Simulation summary

r2SCAN meta-GGA run on HfZr4N6 (C2/m, No. 12) finished: total magnetic moment = 0.00 μB per formula unit
HSE06 hybrid DFT run on Ba2MoWO6 (Fm-3m, No. 225) finished: net magnetic moment = 2.0 μB per formula unit
r2SCAN meta-GGA run on CsAgCrF6 (Imma) finished: total spin moment per formula unit = 0.00 μB
r2SCAN meta-GGA run on Ce3Sn (Pm-3m, No. 221) finished: magnetic moment per formula unit = 5.0 μB
WC run on MnSn6 (Cmcm, No. 63) (remark: another spin order may be lower) finished: net moment m per formula unit = 3.06 Bohr magnetons
r2SCAN+rVV10 run on OsSbS (Fdd2, No. 43) finished: net magnetic moment = 0.00 μB/formula unit
r2SCAN meta-GGA run on Sc17TiB36 (R-3m, No. 166) finished: net moment m per formula unit = 0.00 Bohr magnetons
r2SCAN meta-GGA run on Cs2Na (P42/mnm, No. 136) finished: total spin moment = 0.0 μB/formula unit
r2SCAN meta-GGA run on Mg2ScCr3Se8 (R-3m) finished: magnetic moment = 0.00 μB per formula unit
optB86b-vdW run on CsSi2 (P-3m1, No. 164) finished: total spin moment = 0.00 μB per formula unit
HSE06+D3 run on Ga2GeSe (I-42d, No. 122) finished: net magnetic moment = 0.00 μB/formula unit
r2SCAN+rVV10 run on VNi3Te8 (C2/m, No. 12) (remark: another spin order may be lower) finished: magnetic moment per formula unit = 2.16 μB